Calculated properties

Calculations on AgIn2SbTe2 (Cmc21) with PET-OMat-S (machine-learned potential) yield a volume of the conventional unit cell (24 atoms) of 867.2 Å³.

With r2SCAN, we obtain for Na4ReN3 (Cc) a volume of the conventional unit cell of 522.2 Å³ and a number of atoms in the cell of 32.

Calculations on Rh6Pt26C (Pm-3m) with r2SCAN yield a conventional cell volume of 489.4 Å³ and a number of formula units Z of 1.

Calculations on hexagonal Ag2O (P-3m1) with r2SCAN yield a volume of the conventional unit cell (3 atoms) of 42.61 Å³.

With PBEsol, we obtain for Zn4SeTe3 (R3m) a unit cell volume (hexagonal axes, 24 atoms) of 636.0 Å³ and a volume per atom of 26.50 Å³.

Calculations on Al7TiTa16O48 (Fmm2) with r2SCAN yield a volume of the unit cell of 3110 Å³ and a number of formula units Z of 4.

With LAK, we obtain for IrPtAl2 (P4/mmm) a unit cell volume (Z = 1) of 56.29 Å³.

Calculations on TbIrSe3 (Cmcm) with r²SCAN+rVV10 yield a cell volume of 408.4 Å³, a number of atoms in the cell of 20 and a volume per atom of 20.42 Å³.

Calculations on Ba8RuAg2 (C2/m) with r²SCAN+rVV10 yield a unit cell volume of 1065 Å³ and a number of formula units Z of 2.

Calculations on Sr2FeRuO6 (Fm-3m) with WC yield a unit cell volume of 472.2 Å³, a number of formula units Z of 4 and a volume per atom of 11.80 Å³.

Calculations on Hg11O4I2BrCl (P1) with r²SCAN+rVV10 yield a cell volume of 467.8 Å³ and a number of formula units Z of 1.

Calculations on In3GaBi4 (P-43m) with CHGNet 0.3.0 (machine-learned potential) yield a unit-cell volume of 307.7 Å³ and a number of formula units Z of 1.

Calculations on PbZn2PAs (P4mm) with PBE yield a unit cell volume of 120.8 Å³, a number of atoms in the cell of 5 and a volume per atom of 24.16 Å³.

With PBEsol, we obtain for Ag2Te3Mo3O16 (C2) a unit cell volume of 659.3 Å³ and a number of formula units Z of 2.

Calculations on Rb3TlCe3Se8 (R-3m) with r²SCAN+rVV10 yield a volume of the unit cell (hexagonal axes, 45 atoms) of 1504 Å³.

Calculations on KBe4As3 (P4/mmm) with MACE-MPA-0+D3(BJ) (machine-learned potential) yield a unit cell volume of 131.8 Å³ and a number of formula units Z of 1.

Calculations on Cu2CdSiS4 (Pmn21) with HSE06 yield a unit cell volume (16 atoms) of 311.3 Å³ and a volume per atom of 19.46 Å³.

Calculations on PbCdS2 (P4/mmm) with r²SCAN+SOC yield a unit cell volume of 93.72 Å³ and a number of atoms in the cell of 4.

With r²SCAN+U+rVV10, we obtain for K2NaMnCl6 (I4/m) a volume of the conventional unit cell (Z = 2) of 496.8 Å³ and a volume per atom of 24.84 Å³.

With r²SCANh, we obtain for Y3CuGeS7 (P63) a cell volume V (Z = 2) of 489.8 Å³.

Calculations on Cr8BC3 (C2) with PBEsol yield a cell volume (24 atoms) of 210.3 Å³ and a volume per atom of 8.762 Å³.

With SevenNet-l3i5 (machine-learned potential), we obtain for ZrNi2Si (P63/mmc) a conventional cell volume (8 atoms) of 112.0 Å³.

With HSE06, we obtain for PbLaO2Br (Cmcm) a cell volume V of 434.4 Å³, a number of atoms in the cell of 20 and a volume per atom of 21.72 Å³.

Calculations on In2Te3 (C2/m) with rev-vdW-DF2 yield a conventional cell volume of 308.3 Å³ and a number of formula units Z of 2.

Calculations on ZrVO2Cl2 (Pmm2) with r²SCAN+U+rVV10 yield a cell volume of 109.1 Å³ and a number of atoms in the cell of 6.

Calculations on ZnMnS2 (Cm) with PBEsol yield a cell volume of 156.4 Å³, a number of atoms in the cell of 8 and a volume per atom of 19.55 Å³.

With HSE06, we obtain for Cs3SeO4F (I4/mcm) a unit cell volume of 832.4 Å³, a number of formula units Z of 4 and a volume per atom of 23.12 Å³.

Calculations on hcp Co (P63/mmc) with PBE yield a volume of the conventional unit cell of 21.71 Å³ and a number of atoms in the cell of 2.

With HSE06, we obtain for Zn2Hg2Se3Te (P3m1) a cell volume (8 atoms) of 221.7 Å³ and a volume per atom of 27.72 Å³.

With LDA, we obtain for ScGa2 (P6/mmm) a volume of the unit cell (3 atoms) of 49.82 Å³.

With LAK, we obtain for SnZr2CGe2 (I-4m2) a unit cell volume of 297.5 Å³ and a number of atoms in the cell of 12.

With PBE+D3(BJ), we obtain for SnGeSe2S2 (C2) a conventional cell volume (12 atoms) of 319.4 Å³.